Zn₄SSe₂Te (space group I-42m); DFT-PBEsol; cell volume 364.4 Å³; number of atoms in the cell 16; volume per atom 22.77 Å³
Co3Pt2Cu2 (space group C2/m); DFT-PBEsol; cell volume 170.6 Å³; number of atoms in the cell 14; volume per atom 12.18 Å³
CoB (space group Pm-3m); PET-OMat-S (machine-learned potential); cell volume 15.27 Å³; number of formula units Z 1; volume per atom 7.637 Å³
In₂ZrSe₃ (space group P2₁/m); DFT-r2SCAN; cell volume 342.1 Å³; number of atoms in the cell 12
TaAu₄ (space group I4/mmm); SevenNet-0 (machine-learned potential) (remark: doubtful: it relaxed to a cell whose proportions differ from the given one's by over 8%); cell volume 181.9 Å³; number of atoms in the cell 10; volume per atom 18.19 Å³
LaCdPS (space group R-3m); DFT-r2SCAN; cell volume (hexagonal axes, Z = 6) 600.8 Å³
Ag₈In₇CmTe₁₂Se₄ (space group P1); r2SCAN+rVV10; cell volume 1034 Å³; number of atoms in the cell 32; volume per atom 32.30 Å³
Ta₂O₅ (space group Pmmn); SevenNet-l3i5 (machine-learned potential); cell volume 198.3 Å³; number of atoms in the cell 14
YNbO₄ (space group P-4m2); DFT-r2SCAN; cell volume (Z = 1) 68.75 Å³
(CO₂)₃(BCl₃) (space group P1); r2SCAN+rVV10; cell volume 475.3 Å³; number of formula units Z 2
CaPd2As3P (space group Imm2); PET-MAD-S 1.6 (machine-learned potential); cell volume (Z = 2) 304.5 Å³
CaPt2In3 (space group Pn-3m); DFT-r2SCAN; cell volume 278.4 Å³; number of formula units Z 2; volume per atom 23.20 Å³
CaZn₃Au₄ (space group P4/mmm); DFT-PBEsol; cell volume (8 atoms) 136.7 Å³
Gd₃InO₆ (space group Ia-3); r2SCAN+rVV10; cell volume 1198 Å³; number of formula units Z 8; volume per atom 14.98 Å³
PbGeP2 (space group P3m1); PBE+D3(BJ); cell volume (4 atoms) 107.4 Å³
HfMoN (space group P4/nmm); r2SCAN+rVV10+SOC; cell volume 78.22 Å³; number of atoms in the cell 6